DFT results

compound	symmetry	theory	remark	result
RhCoCuNi	C2	DFT-r2SCAN	another spin order may be lower	magnetic moment 3.76 μB/formula unit
tetragonal Sb₂Sr₂CaFe₂O₈	I4/mmm	r2SCAN+rVV10	another spin order may be lower	magnetic moment 6.58 μB per formula unit
Sc2WC2	C2/c	DFT-r2SCAN	-	net moment per formula unit 0.00 μB
cubic Hf₂FeOs	Fm3̄m	DFT-r2SCAN	-	net moment per formula unit 0.00 μB